Calculations on TlHgCl3 (space group Pnma) with BLYP (remark: it relaxed far from the starting structure) yield a unit-cell volume (Z = 4) of 777.4 Å³.
Calculations on triclinic AgCuGa2SSeTe2 (space group P1, No. 1) with HISS yield a unit cell volume of 200.6 Å³ and a number of formula units Z of 1.
Calculations on V4Fe2O9F3 (space group P1) with PBE+U yield a unit-cell volume (18 atoms) of 199.6 Å³ and a volume per atom of 11.09 Å³.
With r2SCAN meta-GGA, we obtain for Fe2NiB3 (space group P21/m) a unit cell volume of 96.48 Å³ and a number of atoms in the cell of 12.
Calculations on alpha-CoI2 (space group P-3m1, No. 164) with HSEsol yield a cell volume V (Z = 1) of 94.77 Å³.
Calculations on tetragonal AlGeScSe (space group I-4m2, No. 119) with optB88-vdW yield a unit cell volume of 331.7 Å³ and a number of atoms in the cell of 16.
With r2SCAN+rVV10, we obtain for monoclinic Cs2I5Li3 (space group C2/m, No. 12) a unit cell volume of 757.2 Å³ and a number of atoms in the cell of 20.
With HSE06 hybrid DFT, we obtain for orthorhombic NNaO3 (space group Pmmn, No. 59) a unit cell volume of 123.6 Å³ and a number of formula units Z of 2.
Calculations on LaMnC2 (space group P41) with GGA-PBE yield a unit cell volume of 229.0 Å³, a number of atoms in the cell of 16 and a volume per atom of 14.31 Å³.
Calculations on Ta3TiSi4 (space group Cmc21) with GGA-PBEsol yield a cell volume of 476.0 Å³ and a number of atoms in the cell of 32.
With MACE-MPA-0 (machine-learned potential), we obtain for Cs2Te3 (space group Cmc21) (remark: doubtful: it relaxed to a cell whose proportions differ from the given one's by over 8%) a conventional cell volume (20 atoms) of 990.9 Å³ and a volume per atom of 49.54 Å³.
With r2SCAN meta-GGA, we obtain for hexagonal Ge3Hf3Nb2 (space group P63/mcm, No. 193) a volume of the unit cell (Z = 2) of 289.8 Å³.
With GGA-PBEsol, we obtain for tetragonal Cu2MgS4Si (space group I-42m, No. 121) a unit-cell volume of 292.0 Å³, a number of formula units Z of 2 and a volume per atom of 18.25 Å³.
Calculations on monoclinic AgLiMgTe2 (space group C2/m, No. 12) with PET-OMat-S (machine-learned potential) yield a volume of the unit cell of 295.0 Å³ and a number of formula units Z of 2.
With GGA-PBEsol, we obtain for orthorhombic Hg2PbSe2Te (space group Immm, No. 71) a unit cell volume (12 atoms) of 315.7 Å³.
With revPBE+D3, we obtain for trigonal Cd6S3SeTe2 (space group P31m, No. 157) a unit cell volume of 336.7 Å³, a number of atoms in the cell of 12 and a volume per atom of 28.06 Å³.
Calculations on BaNi2F6 (space group P-31m) with r2SCAN+U yield a conventional cell volume (Z = 1) of 136.8 Å³.
With revPBE, we obtain for rhombohedral AlGaO3 (space group R32, No. 155) a volume of the conventional unit cell (hexagonal axes, Z = 6) of 286.7 Å³.
With r2SCAN+D3(BJ), we obtain for BiSb3S4Br4 (space group P1) a cell volume (Z = 1) of 328.7 Å³.
Calculations on rhombohedral MoPd2Rh (space group R3m, No. 160) with r2SCAN meta-GGA yield a volume of the conventional unit cell (hexagonal axes) of 176.8 Å³, a number of formula units Z of 3 and a volume per atom of 14.73 Å³.
Calculations on monoclinic O14P4Sn3 (space group P21/c, No. 14) with r2SCAN meta-GGA yield a conventional cell volume (Z = 2) of 607.7 Å³.
Calculations on La4Zn4Si3Ge (space group C2) with MACE-MPA-0 (machine-learned potential) yield a unit cell volume of 544.5 Å³ and a number of atoms in the cell of 24.
With r2SCAN meta-GGA, we obtain for rhombohedral AlMg2O6V (space group R3, No. 146) a cell volume (hexagonal axes) of 283.8 Å³ and a number of formula units Z of 3.
With HSE06+D3, we obtain for monoclinic Cl4NaSc (space group P2/m, No. 10) a unit-cell volume (6 atoms) of 142.6 Å³.
With vdW-DF3-opt1, we obtain for tetragonal scheelite BiO4V (space group I41/a, No. 88) a unit-cell volume (24 atoms) of 303.9 Å³.
With HSE06+D3, we obtain for triclinic C6H10Cl4N4Pt (space group P-1, No. 2) a unit cell volume of 319.9 Å³ and a number of formula units Z of 1.
Calculations on monoclinic Cr2Ir3Os3 (space group Pm, No. 6) with r2SCAN meta-GGA yield a volume of the conventional unit cell of 108.2 Å³, a number of atoms in the cell of 8 and a volume per atom of 13.53 Å³.
With r2SCAN meta-GGA, we obtain for tetragonal Ba4Nb6O13 (space group P4mm, No. 99) a volume of the unit cell (Z = 1) of 337.2 Å³.
With MACE-MPA-0 (machine-learned potential), we obtain for trigonal InLuMg2Y2 (space group P-3m1, No. 164) a unit cell volume of 159.3 Å³, a number of formula units Z of 1 and a volume per atom of 26.54 Å³.
With r2SCAN meta-GGA, we obtain for CGaNb2 MAX phase a unit-cell volume of 115.6 Å³, a number of formula units Z of 2 and a volume per atom of 14.45 Å³.
With GGA-PBEsol, we obtain for tetragonal Al2AsP (space group P-4m2, No. 115) a cell volume V of 86.82 Å³ and a number of formula units Z of 1.
Calculations on tetragonal AlAsIn2P2 (space group I-4m2, No. 119) with GGA-PBEsol yield a cell volume (12 atoms) of 293.3 Å³.